First-principles data

Experimentally, Si3N4 (P63/m) has a refractive index of 2.05 (β, at 589 nm, least principal value). Experimentally, Si3N4 (γ, spinel, Fd-3m) has an exciton binding energy of 0.65 eV (approximate). Within HSE06+BSE, β-Si3N4 (space group #176) is found to have a ground-state direct-exciton binding energy of 0.484 eV and a 589 nm refractive index with excitonic contributions included of 2.089.
Within HSE06+BSE, KScHf2O6 (space group #44) is found to have a ground-state direct-exciton binding energy of 0.755 eV, a lowest bright exciton energy of 5.058 eV and a 589 nm refractive index with excitonic contributions included of 2.078.
Within G0W0+BSE, Cl (space group #64) (under an applied pressure of 3 GPa) is found to have a ground-state direct-exciton binding energy of 2.122 eV and a 589 nm refractive index with excitonic contributions included of 1.916.
BaN6 (space group #11) was studied in HSE06+BSE, where its ground-state direct-exciton binding energy equals 2.380 eV and its 589 nm refractive index with excitonic contributions included equals 1.845.
Within G0W0+BSE, Na2SiSeO6 (space group #146) (+2.25% biaxial strain in (11-20), no Poisson relaxation) is found to have a ground-state direct-exciton binding energy of 1.512 eV, a lowest bright exciton energy of 4.943 eV and a 589 nm refractive index with excitonic contributions included of 1.812.
SrMgZnF6 (space group #149) (+1% (0001) biaxial strain) was studied in HSE06+BSE, where its ground-state direct-exciton binding energy equals 2.153 eV, its lowest bright exciton energy equals 6.485 eV and its 589 nm refractive index with excitonic contributions included equals 1.483.
Within G0W0+BSE, Li2TiF6 (space group P42/mnm) is found to have a ground-state direct-exciton binding energy of 3.122 eV, a lowest bright exciton energy of 6.262 eV and a 589 nm refractive index with excitonic contributions included of 1.551.
Within G0W0+BSE, RbCl3 (space group R-3m) is found to have a ground-state direct-exciton binding energy of 3.738 eV and a lowest bright exciton energy of 4.964 eV.
RbZn2BO3Br2 (space group #155) was studied in HSE06+BSE, where its ground-state direct-exciton binding energy equals 1.023 eV, its lowest bright exciton energy equals 4.555 eV and its 589 nm refractive index with excitonic contributions included equals 1.713.
Within HSE06+BSE, FrLi3S2 (space group #164) (-1% (10-10) biaxial strain) is found to have a ground-state direct-exciton binding energy of 0.918 eV and a 589 nm refractive index with excitonic contributions included of 2.111.
Within HSE06+BSE, MgTlF3 (space group #221) is found to have a ground-state direct-exciton binding energy of 0.564 eV, a lowest bright exciton energy of 4.710 eV and a 589 nm refractive index with excitonic contributions included of 1.995.
Fr2AgGaF6 (space group #225) was studied in HSE06+BSE, where its ground-state direct-exciton binding energy equals 2.220 eV and its 589 nm refractive index with excitonic contributions included equals 1.617.
Within G0W0+BSE, Sc2O2S (space group #164) (-4.5% strain along the [0001] axis, no transverse cell relaxation) is found to have a ground-state direct-exciton binding energy of 0.288 eV and a 589 nm refractive index with excitonic contributions included of 2.381.
Within HSE06+BSE, ThNF (space group #166) (+0.75% (0001) biaxial strain) (remark: doubtful) is found to have a ground-state direct-exciton binding energy of 0.527 eV and a 589 nm refractive index with excitonic contributions included of 2.349.
Within HSE06+BSE, Sr3Al3Ge2TaO14 (space group #150) (with the lattice vectors of Sr3Ga3Ge2TaO14) is found to have a ground-state direct-exciton binding energy of 1.076 eV, a lowest bright exciton energy of 4.681 eV and a 589 nm refractive index with excitonic contributions included of 1.873.
Within HSE06+BSE, KRb3Cl4F4 (space group Amm2) is found to have a ground-state direct-exciton binding energy of 3.238 eV and a lowest bright exciton energy of 3.871 eV.